Computed values

When orthorhombic ScCu2 (Imma, No. 74) is calculated with r²SCAN, the volume of the conventional unit cell (Z = 4) is 183.6 Å³.
We ran r²SCAN on ScNi3 (Pm-3m) and found that its cell volume is 49.56 Å³ and its number of atoms in the cell is 4.
When cubic Ba2ScTiO6 (Fm-3m, No. 225) is calculated with r²SCAN, the unit cell volume (40 atoms) is 545.2 Å³.
We ran PET-OMAD-S (machine-learned potential) on tetragonal MgHgGe2P4 (I-4, No. 82) and found that its unit cell volume is 351.2 Å³ and its number of formula units Z is 2.
When Ti2GeWN6 (P21/c) is calculated with r²SCAN, the cell volume (80 atoms) is 847.2 Å³ and the volume per atom is 10.59 Å³.
When monoclinic La8CoRuIr2 (P2/m, No. 10) is calculated with r²SCAN, the unit cell volume (12 atoms) is 388.9 Å³.
We ran r2SCAN+rVV10 on orthorhombic Li2TeCl6 (Pnnm, No. 58) and found that its unit cell volume is 404.5 Å³ and its number of atoms in the cell is 18.
We ran rev-vdW-DF2 on rhombohedral MnBi2S4 (R-3m, No. 166) and found that its cell volume (hexagonal axes, 21 atoms) is 491.2 Å³.
We ran GGA-PBEsol on PbZn5S3Se3 (Cm) and found that its volume of the unit cell (Z = 2) is 545.8 Å³.
When triclinic Mn5FePt2Ni8 (P-1, No. 2) is calculated with MACE-MPA-0 (machine-learned potential), the unit cell volume (Z = 1) is 198.6 Å³.
When YP (Fm-3m) is calculated with GGA-PBE, the volume of the conventional unit cell (8 atoms) is 181.7 Å³.
We ran SCAN on trigonal Si2GeSn (P3m1, No. 156) and found that its cell volume V (4 atoms) is 95.45 Å³.
When tetragonal Pd2Be (I4/mmm, No. 139) is calculated with r²SCAN, the unit cell volume (Z = 2) is 74.22 Å³.
When rhombohedral GaScN2 (R3m, No. 160) is calculated with PET-OMat-S (machine-learned potential), the unit cell volume (hexagonal axes) is 159.4 Å³ and the number of formula units Z is 3.
We ran PET-OMAD-S (machine-learned potential) on TlSe-type InGaSe2 and found that its unit cell volume (16 atoms) is 394.6 Å³.
When orthorhombic Cd2ZnSeTe2 (C222, No. 21) is calculated with GGA-PBEsol, the cell volume (Z = 2) is 320.4 Å³.